Computed values

Task: estimate the r2SCAN result for SrMg3Pt intermetallic (P21/m, no. 11).
Answer: distance between the nearest magnesium and platinum atoms 2.65 Å and distance between the nearest strontium and platinum atoms 3.10 Å

Q: What does r2SCAN give for Ba3Si6O12N2 (P-3, no. 147)?
A: The ρ_calc is 4.18 g/cm^3, the signed distance to the hull of all other phases (positive above) is -14 meV/atom and the atomization energy per atom is 6.31 eV per atom.

Task: estimate the HISS result for WV4C5 (P-6m2) (on the lattice of WMo4C5).
Answer: calculated Eg 0.00 eV

Q: What does HSE06 give for S on O's site next to a vacancy of Si in α-quartz SiO2 (P3221) (remark: S_O–v_Si(-4) may not be converged)?
A: The metastable E(3-/4-) - E_VBM is 6.52 eV and the metastable E_CBM - E(3-/4-) is 1.27 eV.

Q: What does r2SCAN give for Mg3In intermetallic (P63/mmc, no. 194)?
A: The EFG tensor eigenvalue Vzz for Mg is -0.25 ×10²¹ V/m², the EFG asymmetry (Mg) is 0.66, the absolute value of the nuclear quadrupole coupling constant of magnesium is 1.23 MHz, the Mg NQR frequency ν_NQR (highest line) is 0.344 MHz, the EFG tensor eigenvalue Vzz for In is 0.56 ×10²¹ V/m² and the EFG asymmetry (In) is 0.00.

Task: estimate the r2SCAN result for Ni7Ge2Si (I4/mmm, no. 139).
Answer: ε2^inter(0.5 eV) 73, ε2^inter(0.75 eV) 55, ε2^inter(1 eV) 43, ε2^inter(1.25 eV) 40, ε2^inter(1.5 eV) 32 and ε2^inter(2 eV) 17

Q: What does r2SCAN give for the 121Sb Mössbauer effect in double perovskite Sr2YSbO6?
A: The Sb isomer shift δ (vs. InSb) is 8.40 mm/s, the electric quadrupole interaction parameter eQV_zz for antimony is -0.36 mm/s, the EFG tensor eigenvalue Vzz for Sb is 0.81 ×10²¹ V/m² and the EFG asymmetry (Sb) is 0.88.

Task: estimate the r2SCAN result for Al2GeTe (I-42d).
Answer: min. mode Gruneisen parameter at Γ (wavenumbers over 50 cm⁻¹) -1.35, Grüneisen parameter γ of the highest Γ-point mode 1.13, pressure coefficient dν/dP of the highest optical mode at Γ 7.46 cm⁻¹ per GPa, maximum phonon frequency ω_max at the Gamma point (no NAC) 387 cm^-1, pressure coefficient of the highest-frequency Raman mode 7.46 cm⁻¹ per GPa and bulk modulus from hydrostatic compression 58 GPa